CuAl in P4/mmm, No. 123 by r2SCAN (remark: doubtful: it relaxed to a cell whose proportions differ from the given one's by over 8%) → volume of the conventional unit cell (Z = 1) 25.88 Å³, volume per atom 12.94 Å³
IrBa2O4 in I4/mmm, No. 139 by HSE06 → volume of the unit cell (14 atoms) 212.1 Å³
Be2SnGeAs4 in I-4 by PBEsol → cell volume 331.7 Å³, number of formula units Z 2
Cs3Ge9N2H6 in P2_1/c, No. 14 by r2SCAN → cell volume V (Z = 4) 1946 Å³
lithium hydrogen selenide (LiHSe) in R3m, No. 160 by LDA → unit-cell volume (hexagonal axes) 129.2 Å³, number of atoms in the cell 9, volume per atom 14.36 Å³
Mn2AuHg in Fm-3m by r2SCAN → unit cell volume 277.3 Å³, number of atoms in the cell 16, volume per atom 17.33 Å³
In3AuCu in P2/m, No. 10 by r2SCAN → unit cell volume 213.6 Å³, number of formula units Z 2, volume per atom 21.36 Å³
CuFe3N in Pm-3m, No. 221 by PBEsol → volume of the unit cell 50.30 Å³, number of atoms in the cell 5
Bi2SbS in R-3m, No. 166 by HSE06 → cell volume V (hexagonal axes, 12 atoms) 336.9 Å³, volume per atom 28.07 Å³
BiAu in P6_3/mmc, No. 194 by PBEsol → cell volume V 100.1 Å³, number of formula units Z 2, volume per atom 25.02 Å³
potassium lanthanum sulfide (KLaS2) in R-3m, No. 166 by r2SCAN+rVV10 → volume of the conventional unit cell (hexagonal axes, 12 atoms) 343.9 Å³
α-cristobalite GeO2 in P41212 by PBE → cell volume (12 atoms) 186.0 Å³
Al2GaBSb4 in Pmm2, No. 25 by LDA → unit-cell volume (Z = 1) 202.4 Å³, volume per atom 25.29 Å³
ScFe3B2 in P6/mmm by r2SCAN → conventional cell volume 64.02 Å³, number of atoms in the cell 6
ordered Na0.25Rb0.75H in C2, No. 5 by PBE → unit cell volume (32 atoms) 773.6 Å³, volume per atom 24.17 Å³
CdCuKSe2 in I-4m2, No. 119 by r2SCAN → unit cell volume 246.6 Å³, number of formula units Z 2, volume per atom 24.66 Å³
Ni6Ti7 in R-3m, No. 166 by MEAM (force field) → unit cell volume (hexagonal axes, 39 atoms) 534.3 Å³, volume per atom 13.70 Å³
Bi2MnSr3O9 in P-3m1, No. 164 by r2SCAN → unit cell volume 211.3 Å³, number of formula units Z 1, volume per atom 14.08 Å³
beryllium (Be) in P6_3/mmc, No. 194 by PBEsol → unit cell volume (2 atoms) 15.72 Å³, volume per atom 7.860 Å³
Cu2ZnSnTe2Se2 in P1 by r2SCAN+rVV10 → cell volume V (8 atoms) 203.0 Å³
HgSeS2 in P-42_1m, No. 113 by r2SCAN+rVV10 → unit cell volume (8 atoms) 235.0 Å³, volume per atom 29.38 Å³
Al3P2As in P3m1, No. 156 by PET-OMat-S (machine-learned potential) → volume of the unit cell (Z = 1) 130.4 Å³, volume per atom 21.73 Å³
ordered InTe0.5S0.5 in P4/mmm, No. 123 by PBE → conventional cell volume 101.3 Å³, number of atoms in the cell 4
Nb2ZrC3 in P-3m1, No. 164 by PET-OMAD-S (machine-learned potential) → volume of the conventional unit cell (Z = 1) 69.14 Å³, volume per atom 11.52 Å³